Calculated properties

formula; space group; theory; remark; result
cubic perovskite BaSnO3; -; r2SCAN+SOC; -; "unit cell volume 70.50 Å³; number of formula units Z 1"
AlSb; Pa-3; PBE+D4; -; "unit cell volume (Z = 8) 421.7 Å³; volume per atom 26.35 Å³"
VP; Pnma; PBEsol; -; "unit cell volume 103.2 Å³; number of formula units Z 4"
Lu2TeO6; Aea2; HSE06; -; "volume of the unit cell 455.4 Å³; number of formula units Z 4"
Mg2GeSiN4; P2_1; PBE; -; "volume of the conventional unit cell (16 atoms) 182.8 Å³; volume per atom 11.43 Å³"
CoCu7; Fm-3m; PET-OMat-S (machine-learned potential); not the ground state; "volume of the conventional unit cell 373.3 Å³; number of formula units Z 4"
TiAg3; Imm2; PBE; -; "unit cell volume 140.9 Å³; number of formula units Z 2; volume per atom 17.61 Å³"
TlBrCl; I4_1; r2SCAN+rVV10; -; volume of the unit cell (24 atoms) 789.6 Å³
ScZr2S4; P4/mmm; r2SCAN; -; "unit cell volume (7 atoms) 137.8 Å³; volume per atom 19.68 Å³"
Ta4CoIr3Ge4; R3m; PBEsol; -; "cell volume V (hexagonal axes) 641.8 Å³; number of atoms in the cell 36"
HfNi4Sn; F-43m; PBEsol; -; cell volume (Z = 4) 315.7 Å³
Zr3TiNb3N8; R-3m; r2SCAN; -; "volume of the conventional unit cell (hexagonal axes) 521.1 Å³; number of formula units Z 3; volume per atom 11.58 Å³"